Computed values

| formula | symmetry | method | result |
|---|---|---|---|
| Cu2GeO3 | Imm2 | r²SCAN | unit cell volume 142.1 Å³; number of atoms in the cell 12; volume per atom 11.84 Å³ |
| NbW3 | Fm-3m | mBEEF | unit cell volume 253.3 Å³; number of atoms in the cell 16; volume per atom 15.83 Å³ |
| Sn2GeSi | R3m | RPBE | unit cell volume (hexagonal axes, 12 atoms) 362.2 Å³ |
| Pt3Cu3Ga2 | Pmmm | r²SCAN | unit cell volume 108.8 Å³; number of formula units Z 1 |